First-principles data

Task: estimate the MACE-MPA-0 (machine-learned potential) result for YAgCuPb [F-43m].
Answer: cell volume V (16 atoms) 344.2 Å³

Q: What does r²SCAN give for Zr3NbSi4 [Pm]?
A: The cell volume V is 136.2 Å³ and the number of atoms in the cell is 8.

Q: What does RPBE give for In6S7 [P21/m]?
A: The cell volume V (26 atoms) is 661.4 Å³.

Task: estimate the PBE result for Hf4AgZnGa6 [C2/m].
Answer: cell volume V (Z = 2) 416.5 Å³ and volume per atom 17.36 Å³

Q: What does r2SCAN+U give for CuCo7(TeO4)(SO4)7 [P1]?
A: The cell volume V is 549.1 Å³, the number of formula units Z is 1 and the volume per atom is 11.44 Å³.

Task: estimate the PET-OMAD-S (machine-learned potential) result for KRb3Pt2H4 [P-4m2].
Answer: cell volume V 253.6 Å³, number of atoms in the cell 10 and volume per atom 25.36 Å³

Q: What does r2SCAN+rVV10 give for Ag4Pd4Au2Po4Te7 [P-3m1]?
A: The cell volume V is 516.6 Å³ and the number of atoms in the cell is 21.

Task: estimate the PBEsol result for CeOF (cerium oxide fluoride) [P63/mmc].
Answer: cell volume V 78.08 Å³ and number of formula units Z 2

Task: estimate the r2SCAN+SOC result for Sr2Ta2O7 (strontium pyrotantalate) [Cmcm].
Answer: cell volume V (44 atoms) 615.9 Å³

Q: What does MACE-MPA-0 (machine-learned potential) give for PdPtAgGa [I4/mmm]?
A: The cell volume V is 252.4 Å³ and the number of formula units Z is 4.

Q: What does mBEEF give for MnRuPdAl [F-43m] (remark: not the ground state)?
A: The cell volume V (16 atoms) is 218.1 Å³ and the volume per atom is 13.63 Å³.

Q: What does MACE-MPA-0 (machine-learned potential) give for BeHfSi [P63/mmc]?
A: The cell volume V is 83.37 Å³, the number of atoms in the cell is 6 and the volume per atom is 13.90 Å³.

Task: estimate the PET-MAD-S 1.6 (machine-learned potential) result for AuScZn2 [Fm-3m].
Answer: cell volume V 257.1 Å³, number of atoms in the cell 16 and volume per atom 16.07 Å³

Task: estimate the PBEsol result for Be2Pb2As3P [R3m].
Answer: cell volume V (hexagonal axes) 540.5 Å³ and number of formula units Z 3

Task: estimate the r2SCAN+D3(BJ) result for VPt2S4Te2 [C2/m].
Answer: cell volume V (18 atoms) 387.9 Å³ and volume per atom 21.55 Å³

Task: estimate the PET-MAD-S 1.6 (machine-learned potential) result for AuBiO4 [I-4].
Answer: cell volume V (12 atoms) 187.5 Å³

Task: estimate the r²SCAN result for BaPO3F (barium monofluorophosphate) [P21/c].
Answer: cell volume V 720.5 Å³, number of formula units Z 8 and volume per atom 15.01 Å³

Q: What does r2SCAN+rVV10 give for C13H23BrO [P21]?
A: The cell volume V is 614.8 Å³ and the number of atoms in the cell is 76.

Task: estimate the PBEsol result for LiCu5 [P6/mmm].
Answer: cell volume V (Z = 1) 80.08 Å³ and volume per atom 13.35 Å³

Task: estimate the LDA result for CdMg5S5Se [P3m1].
Answer: cell volume V (12 atoms) 278.9 Å³

Q: What does HSE06 give for Li2CdSiSe2Te2 [Fmm2]?
A: The cell volume V (32 atoms) is 866.0 Å³.

Task: estimate the LDA result for AgCo2Sn4 [R-3m].
Answer: cell volume V (hexagonal axes) 393.0 Å³, number of atoms in the cell 21 and volume per atom 18.72 Å³

Task: estimate the rev-vdW-DF2 result for SnTaVS6 [P-31m] (remark: not the ground state).
Answer: cell volume V 368.8 Å³, number of atoms in the cell 18 and volume per atom 20.49 Å³

Q: What does PBEsol give for Pd4AgAu2 [C2/c]?
A: The cell volume V is 433.4 Å³ and the number of atoms in the cell is 28.

Task: estimate the PBEsol result for TiVS2 [Pmc21].
Answer: cell volume V 110.8 Å³ and number of formula units Z 2

Task: estimate the r²SCAN result for CoOsAs4 [P2/m].
Answer: cell volume V (6 atoms) 97.32 Å³

Q: What does r2SCAN+rVV10 give for NiRh2Se4 [C2/m]?
A: The cell volume V is 252.4 Å³ and the number of formula units Z is 2.

Q: What does PBEsol give for InSb (indium monoantimonide)?
A: The cell volume V (8 atoms) is 277.3 Å³.

Q: What does PBE give for In2BP2As [Imm2]?
A: The cell volume V (12 atoms) is 258.2 Å³ and the volume per atom is 21.52 Å³.

Q: What does r2SCAN+rVV10 give for Ni17Ge4Se4 [P4mm]?
A: The cell volume V is 318.2 Å³ and the number of formula units Z is 1.

Q: What does r2SCAN+U give for K2CrCl4 (potassium tetrachlorochromate(II)) [Cmce]?
A: The cell volume V (28 atoms) is 776.7 Å³.

Task: estimate the LDA result for P2S2Se [Immm].
Answer: cell volume V 181.2 Å³ and number of atoms in the cell 10